First-principles data

[PBE] c-lithium titanium disulfide: conventional cell volume (Z = 16) = 1015 Å³
[MACE-MPA-0 (machine-learned potential)] W2MoSi6 (I4/mmm): conventional cell volume = 243.4 Å³, number of formula units Z = 2, volume per atom = 13.52 Å³
[rev-vdW-DF2] GaInSe2Te (Cm): conventional cell volume (10 atoms) = 279.6 Å³
[r2SCAN] yttrium osmium boride YOs3B2 (P6/mmm): conventional cell volume = 79.92 Å³, number of atoms in the cell = 6
[r2SCAN] Er-Mg-Au compound ErMgAu (P-62m): conventional cell volume (Z = 3) = 197.6 Å³, volume per atom = 21.96 Å³
[r2SCAN+SOC] Ga2S2Se (Cc): conventional cell volume (Z = 4) = 466.1 Å³
[r2SCAN+rVV10] strontium yttrium gallium telluride Sr2YGaTe5 (Cmc2_1): conventional cell volume = 1187 Å³, number of formula units Z = 4
[LDA] Fe (Fm-3m) (remark: doubtful): conventional cell volume (4 atoms) = 38.50 Å³
[r2SCAN] potassium metaarsenate (Pbcn): conventional cell volume (40 atoms) = 641.2 Å³
[r2SCAN+rVV10] platinum bismuth iodide Pt11Bi16I6 (P42_12): conventional cell volume (66 atoms) = 1822 Å³
[r2SCANh] strontium gold antimonide Sr2AuSb (Fm-3m): conventional cell volume (Z = 4) = 490.6 Å³
[PBE+D3(BJ)] MoWC2O2 (Cm): conventional cell volume (12 atoms) = 130.2 Å³, volume per atom = 10.85 Å³